First-principles data

Compound & Symmetry & Functional & Result \\
\hline
Ca2AlNS2 & Cmc2_1 & HSE06 hybrid DFT & unit cell volume (24 atoms) 510.7 Å³ \\
Ti2CuAl3 & R-3m & DFT-LDA & unit-cell volume (hexagonal axes) 261.0 Å³; number of formula units Z 3 \\
ZrCo2Zn20 & Fd-3m & r2SCAN meta-GGA & unit-cell volume (Z = 8) 2570 Å³ \\
Zr3In2Al & P4/mmm & r2SCAN meta-GGA & unit cell volume 126.3 Å³; number of formula units Z 1; volume per atom 21.05 Å³ \\
Pd3AuSn2 & P-3m1 & r2SCAN meta-GGA & conventional cell volume 103.9 Å³; number of formula units Z 1 \\
SrAgAl5Ga & P4mm & DFT (PBEsol) & volume of the conventional unit cell (Z = 1) 159.7 Å³; volume per atom 19.96 Å³ \\
KNaGdTaO5 & P4/nmm & MACE-MPA-0 (machine-learned potential) & conventional cell volume 276.8 Å³; number of atoms in the cell 18 \\
MoRh2Al & P4/mmm & DFT (PBEsol) & unit cell volume (4 atoms) 54.79 Å³ \\